- triclinic Cs4B9S9 (P-1): r2SCAN unit cell volume (44 atoms) 1087 Å³
- triclinic MgTiS3 (P1): MACE-MPA-0 (machine-learned potential) unit cell volume (Z = 2) 201.6 Å³
- tetragonal Li4AlGa3Se8 (I-4m2): PBEsol unit cell volume 727.0 Å³, number of formula units Z 2
- orthorhombic CoAgGe2 (Pmn21): PBEsol unit cell volume (Z = 2) 121.3 Å³
- rock-salt indium nitride (Fm-3m): PBEsol unit cell volume (Z = 4) 99.96 Å³
- cubic ZrRuS (F-43m): AM05 unit cell volume (Z = 4) 204.1 Å³
- hexagonal Ag3InGa3 (P63/mmc): r2SCAN unit cell volume 274.7 Å³, number of formula units Z 2
- tetragonal ScNbGe (P4/nmm): rev-vdW-DF2 unit cell volume (Z = 2) 114.1 Å³
- In4Al3N6As (R3m): PET-OMAD-S (machine-learned potential) unit cell volume (hexagonal axes, Z = 3) 623.2 Å³
- ferroelectric lithium niobate (R3c): SevenNet-0 (machine-learned potential) unit cell volume (hexagonal axes, Z = 6) 334.1 Å³
- NbO (Pm-3m): PBEsol unit cell volume 73.62 Å³, number of atoms in the cell 6, volume per atom 12.27 Å³
- Pt3IrGe4 (C2/m): HSE06 unit cell volume (Z = 2) 263.0 Å³, volume per atom 16.43 Å³
- monoclinic In3Au2Sb5 (C2/m): r2SCAN unit cell volume (20 atoms) 522.1 Å³
- trigonal VW3Se7Te (P3m1): HSE06+D3(BJ) unit cell volume (Z = 1) 232.7 Å³
- cubic ordered Ba0.75Sr0.25 (Fm-3m): rMS-RPBEl unit cell volume 1056 Å³, number of atoms in the cell 16
- orthorhombic Ba4Sr2Mg2MnHfMo2O18 (Immm): r²SCAN+U unit cell volume (60 atoms) 781.8 Å³, volume per atom 13.03 Å³
- rhombohedral SiCl3 (R-3): HSE06+D3 unit cell volume (hexagonal axes, Z = 6) 755.3 Å³
- rhombohedral ordered Ta0.8Nb0.2 (R-3m): r2SCAN unit cell volume (hexagonal axes, 15 atoms) 270.6 Å³
- BaRu3Cu2 (P6/mmm): TM unit cell volume 101.8 Å³, number of atoms in the cell 6
- tetragonal MoH (P42/mmc): PBEsol unit cell volume (4 atoms) 37.01 Å³
- tetragonal Ti3Li (P4/mmm): rMS-RPBEl unit cell volume 73.75 Å³, number of formula units Z 1
- monoclinic Ti3MoAl4 (C2): MACE-MPA-0 (machine-learned potential) unit cell volume (Z = 2) 253.1 Å³, volume per atom 15.82 Å³
- BaTeCl6 (C2/m): r²SCAN+rVV10 unit cell volume (Z = 2) 451.8 Å³
- alpha-tantalum hemicarbide: r2SCAN unit cell volume (Z = 1) 41.40 Å³, volume per atom 13.80 Å³